Simulation summary

PBEsol run on CrZr2Hf3N6 (P2/m, no. 10) finished: shortest distance from N to its first shell of neighbours = 2.141 Å, longest distance from N to its first shell of neighbours = 2.312 Å
r²SCAN run on Ti8Si2C3N (Cm, no. 8) finished: shortest distance from N to its first shell of neighbours = 2.073 Å, longest distance from N to its first shell of neighbours = 2.207 Å